Calculated properties

Ba6SnO2 (space group C2/m) / r2SCAN+rVV10 (remark: the magnetic order is undecided) / total spin moment 1.69 μB per formula unit
Cs2NaUCl6 (space group Fm-3m) / r2SCAN+rVV10 (remark: the magnetic order is undecided) / net magnetic moment 3.0 μB/formula unit